Calculations on Mg6TiO8 in Fm-3m with r²SCAN+rVV10 yield a conventional cell volume (Z = 4) of 594.1 Å³.
With r2SCAN, we obtain for Hf3O4H4 in P2/c a conventional cell volume of 388.5 Å³ and a number of formula units Z of 4.
With LDA, we obtain for Mg2HfGeO6 in R3 a conventional cell volume (hexagonal axes) of 306.4 Å³ and a number of formula units Z of 3.
Calculations on FeNiAl2 in Fm-3m with PET-OMat-S (machine-learned potential) yield a conventional cell volume of 189.0 Å³, a number of formula units Z of 4 and a volume per atom of 11.81 Å³.